DFT results

With r2SCAN + SOC, we obtain for electron transport in CrVO4-type indium phosphate a S (600 K, doping 1e+18 cm⁻³) of -460 μV K⁻¹, a S (600 K, doping 1e+19 cm⁻³) of -266 μV K⁻¹ and a S (600 K, doping 1e+20 cm⁻³) of -102 μV K⁻¹. Calculations on InSbS4 in P2/m with HSEsol yield an average volume per atom of 23.5 Å³/atom. Calculations on Pd₂Ni in C2/m, no. 12 with TASK yield a net magnetic moment μ of 0.50 μB/atom. Calculations on Sr₂CuSbP in Cmc2₁, no. 36 with r2SCAN+rVV10 yield a formation enthalpy of -0.95 eV per atom. Calculations on SrLa₂Te₄ in Cmcm, no. 63 with r2SCAN+rVV10 yield an average volume per atom of 38.1 Å³/atom. With PBEsol, we obtain for NiRh₄Al₅ in P4/m, no. 83 a lowest optical phonon frequency at Γ (imaginary shown as negative) of 123.6 cm⁻¹. With r2SCAN, we obtain for MnCo₂AuN in P4/mmm, no. 123 a number of electrons in occupied 2p states per N atom of 4.4 and a nitrogen 2p band centre (filled states only, Fermi level at zero) of -6.31 eV. With r2SCAN+rVV10 with HSE06 band edges, we obtain for substitutional Dy on the Cd site in CdInPSe in R3m, no. 160 (at the chemical potential limit most favorable to the defect) a formation energy for EF in the middle of the band gap of 0.89 eV. Calculations on silver cyanate (AgOCN) in P2₁/m, no. 11 with r2SCAN+rVV10 yield an elastic stiffness C11 of 35.9 GPa, an elastic stiffness C12 of 15.4 GPa, an elastic stiffness C13 of 16.2 GPa, an elastic stiffness C22 of 41.9 GPa, an elastic stiffness C23 of 26.3 GPa and an elastic stiffness C33 of 44.1 GPa. With r2SCAN, we obtain for Zn₂In₂NbN₅ in R3̄m, no. 166 a mass density of 7.21 g cm⁻³, an energy relative to competing phases of 254 meV per atom and a cohesive energy per atom of 3.97 eV per atom. With r2SCAN + SOC, we obtain for hole carriers in Cd₅(BO₃)₃F in Cm, no. 8 (remark: The holes are so heavy that they may hop rather than move in bands, which the calculation assumes) a S (900 K, doping 1e+18 cm⁻³) of 857 μV K⁻¹, a S (900 K, doping 1e+19 cm⁻³) of 659 μV K⁻¹, a S (900 K, doping 1e+20 cm⁻³) of 460 μV K⁻¹ and a S (900 K, doping 1e+21 cm⁻³) of 262 μV K⁻¹. With r2SCAN with hybrid band edges, we obtain for a-Ti₀.₉Lu₀.₁O₁.₉₅ on top of 1L MoSe₂ (remark: a learned potential made the glass; this method failed its lab check) a conduction band offset (insulator relative to the semiconductor) of 0.20 eV and a valence band offset (barrier for holes) of 2.732 eV. With r2SCAN+U, we obtain for La₃Ti₃O₈Se₂ in P2₁/m, no. 11 a ⟨V_Bader⟩(La) of 19.1 Å3, a ⟨V_Bader⟩(Ti) of 7.7 Å3, a ⟨V_Bader⟩(O) of 13.8 Å3 and a ⟨V_Bader⟩(Se) of 32.6 Å3. Calculations on Th2W2O7 in Fd-3m with r2SCAN yield an average volume per atom of 13.6 Å³/atom. Calculations on Bi on the Mo site in Bi₁₄Mo₅O₃₆ in C2, no. 5 (4c site (0.16, 0.52, 0.9), most favorable growth conditions for this defect) with r2SCAN with HSE06 band edges yield a formation energy for EF in the middle of the band gap of 1.58 eV. With HSE06, we obtain for Sr₃Ti₂RuO₉ in P3̄m1, no. 164 a calculated direct band gap of 1.50 eV. With r2SCAN, we obtain for Ca₂La₃Pt₂ in C2/m, no. 12 a Ca 3d partial density of states at the Fermi level per eV per Ca atom of 0.35, a La 5d partial density of states at the Fermi level per eV per La atom of 0.93, a La 4f partial density of states at the Fermi level per eV per La atom of 0.081 and a Pt 5d partial density of states at the Fermi level per eV per Pt atom of 0.086. Calculations on electron transport in BaCu₂GeS₄ in P3₁21, no. 152 with r2SCAN + SOC yield a S (900 K, doping 1e+18 cm⁻³) of -628 μV K⁻¹, a S (900 K, doping 1e+19 cm⁻³) of -431 μV K⁻¹, a S (900 K, doping 1e+20 cm⁻³) of -244 μV K⁻¹ and a S (900 K, doping 1e+21 cm⁻³) of -85 μV K⁻¹. With r2SCAN, we obtain for Cu substituting for Co in CoPtO4 in I41md (1 in 4) (remark: doubtful) a density of states within about 0.4 eV of the Fermi energy of 0.402 states/eV per atom, a spin polarization around the Fermi energy of -47.08 %, a total spin moment ms of the cell of 9.521 Bohr magnetons and a largest atomic spin magnetic moment of 2.487 Bohr magnetons. With r2SCAN+rVV10, we obtain for C₁₅H₁₆ClNO₂S in P1̄, no. 2 a N-site Vzz of -10.1 ×10²¹ V/m², an EFG asymmetry (N) of 0.32, a magnitude of the N quadrupole coupling constant of 4.98 MHz, a highest ν_NQR(N) of 4.13 MHz, a S-site Vzz of 3.48 ×10²¹ V/m² and an EFG asymmetry (S) of 0.26. With LDA (VWN), we obtain for Sc₆P₃TeSe₂ in C2/m, no. 12 a density of states within about 0.4 eV of the Fermi energy of 0.424 states/eV per atom. Calculations on WRe₈C in R3m, no. 160 with r2SCAN yield a bulk elastic modulus of 378 GPa. With r2SCAN, we obtain for NbVP in Pnma a r.m.s. amplitude of vibration of niobium parallel to the a axis at 298 K of 0.062 Å, a root-mean-square displacement of niobium atoms along b at 298 K of 0.057 Å, a Nb c-axis RMS displacement at 298 K of 0.059 Å, a r.m.s. amplitude of vibration of vanadium parallel to the a axis at 298 K of 0.058 Å, a root-mean-square displacement of vanadium atoms along b at 298 K of 0.072 Å and a V c-axis RMS displacement at 298 K of 0.053 Å. With PBEsol, we obtain for Li₂CdSiSeTe₃ in Cm, no. 8 (remark: doubtful) an average high-frequency dielectric constant of 7.215 and an isotropically averaged refractive index n(λ → ∞) of 2.686.